Calculations on Li$_{2}$PbGeS$_{3}$Se (space group Cc) with GGA-PBEsol yield a unit-cell volume of 674.7 Å³ and a number of atoms in the cell of 32. With TPSS, we obtain for Ge5Si3 (space group P3m1) a unit-cell volume of 178.1 Å³ and a number of formula units Z of 1. With optB88-vdW, we obtain for copper(I) sulfide (Cu$_{2}$S) (space group Pn$\bar{3}$m) a unit-cell volume (6 atoms) of 121.8 Å³. Calculations on LaAgZnAl2 (space group I-4m2) with HSE yield a unit-cell volume of 210.4 Å³ and a number of formula units Z of 2. With r2SCAN+rVV10, we obtain for mercury sulfide (HgS) (space group Pnma) a unit-cell volume of 194.8 Å³, a number of atoms in the cell of 8 and a volume per atom of 24.35 Å³. With r²SCAN, we obtain for Al$_{4}$PAs$_{2}$Sb (space group Pmm2) a unit-cell volume of 189.8 Å³ and a number of atoms in the cell of 8. Calculations on Mg$_{2}$Zn$_{2}$S$_{3}$Se (space group P3m1) with HSE12s yield a unit-cell volume of 176.9 Å³, a number of formula units Z of 1 and a volume per atom of 22.12 Å³. Calculations on KNaCa$_{2}$Br$_{6}$ (space group R3) with r²SCAN yield a unit-cell volume (hexagonal axes) of 997.6 Å³, a number of formula units Z of 3 and a volume per atom of 33.25 Å³.